Simulation summary

According to r2SCAN, Li2CuF6 [Pnnm, no. 58] has an electron DOS effective mass of 17 m_e, a NC (300 K) of 1.7e+21 cm⁻³, a spacing of the two lowest conduction bands in the spin channel of the CBM of 0.00 eV, a mh* of 31 m_e, a valence band DOS mass of 21 m_e and a valence-band effective DOS at 300 K of 2.4e+21 cm⁻³.
According to r²SCAN+U, LaBi3Mn4O12 [Pm] has an electron DOS effective mass of 1.4 m_e, a NC (300 K) of 4.2e+19 cm⁻³, a spacing of the two lowest conduction bands in the spin channel of the CBM of 1.02 eV, an absolute energy difference between the majority- and minority-spin conduction band edges of 2.07 eV, a mh* of 2.2 m_e and a valence band DOS mass of 3.2 m_e.
At the r²SCAN+rVV10 level, C13H18ClNO2S [P-1, no. 2] shows an electron DOS effective mass of 9.5 m_e, a NC (300 K) of 7.4e+20 cm⁻³, an energy separation to the next conduction band of 0.02 eV, a mh* of 12 m_e, a valence band DOS mass of 9.1 m_e and a valence-band effective DOS at 300 K of 6.9e+20 cm⁻³.
At the r²SCAN+rVV10 level, RbNpSnTe3 [P21/m, no. 11] shows an electron DOS effective mass of 0.84 m_e, a NC (300 K) of 1.9e+19 cm⁻³, a spacing of the two lowest conduction bands in the spin channel of the CBM of 0.36 eV, an absolute energy difference between the majority- and minority-spin conduction band edges of 0.01 eV, a mh* of 0.80 m_e and a valence band DOS mass of 2.7 m_e.